Computed values

We ran r²SCAN on HfNb$_{2}$Ir (F$\bar{4}$3m) and found that its convex hull distance ΔE$_{hull}$ is 97 meV/atom, its cohesive energy is 7.04 eV/atom, its density of states at the Fermi level is 0.78 per eV per atom, its bare Sommerfeld coefficient is 7.36 mJ/(mol K²), its density is 13.35 g/cm³ and its formation energy per atom including spin-orbit coupling is -0.465 eV/atom.